| crystal | symmetry | method | result |
|---|---|---|---|
| PdPt2 | I4/mmm | r²SCAN | ρλ product along the least favorable axis 4.97 ×10⁻¹⁶ Ω m²; transport spin polarization -8 % |
| monoclinic La8FeSn2 | C2/m | r²SCAN | ρλ product along the least favorable axis 42.2 ×10⁻¹⁶ Ω m²; transport spin polarization -2 % |
| ScPd6Al | P4/mmm | r²SCAN | ρλ product along the least favorable axis 12.8 ×10⁻¹⁶ Ω m² |
| Sr2NiAgAs4 | Amm2 | r²SCAN | ρλ product along the least favorable axis 52.1 ×10⁻¹⁶ Ω m² |
| triclinic Fe7Co4Ga | P-1 | r²SCAN | ρλ product along the least favorable axis 12.7 ×10⁻¹⁶ Ω m²; transport spin polarization 76 % |
| Mn2TiGa | P4/mmm | r²SCAN | ρλ product along the least favorable axis 24.6 ×10⁻¹⁶ Ω m²; transport spin polarization 13 % |
| Y4SnSeS2 | P2/m | r²SCAN | ρλ product along the least favorable axis 28.6 ×10⁻¹⁶ Ω m² |
| monoclinic BaMg6Zn3 | P2_1/m | r²SCAN | ρλ product along the least favorable axis 29.6 ×10⁻¹⁶ Ω m² |